rhombohedral Y$_{2}$MgHfO$_{6}$ (R3)
functional: DFT (r2SCAN)
cohesive energy with spin-orbit coupling: 6.92 eV/atom

monoclinic C$_{4}$H$_{10}$Cl$_{4}$O$_{2}$W (Cc)
functional: r2SCAN+rVV10
cohesive energy with spin-orbit coupling: 4.01 eV/atom

cubic TiFePtZn (F-43m)
functional: DFT (r2SCAN)
cohesive energy with spin-orbit coupling: 4.45 eV/atom